Calculated properties

We ran optB86b-vdW on CdMgSSe in P3m1 and found that its cell volume is 310.6 Å³ and its number of formula units Z is 3.
We ran DFT (PBE) on B20 MnSi in P213 and found that its cell volume (8 atoms) is 92.24 Å³ and its volume per atom is 11.53 Å³.
We ran MACE-MPA-0 (machine-learned potential) on CoSi in Pmmn and found that its cell volume is 44.26 Å³ and its number of atoms in the cell is 4.
When In2SSe2 in Imm2 is calculated with DFT (PBEsol), the cell volume is 276.7 Å³ and the number of formula units Z is 2.